Computed values

Within r2SCAN+rVV10, TiNbAu (P4/nmm) is found to have a cell volume V (Z = 2) of 102.2 Å³. Within DFT (PBEsol), Ti2SnSiO8 (I-4m2) is found to have a cell volume V of 258.6 Å³ and a number of formula units Z of 2. Within r2SCAN+rVV10, Cs2SnCl4 (Aea2) is found to have a cell volume V of 1037 Å³ and a number of atoms in the cell of 28. Within RPBE, rock-salt chromium nitride (Fm-3m) is found to have a cell volume V of 72.00 Å³ and a number of atoms in the cell of 8.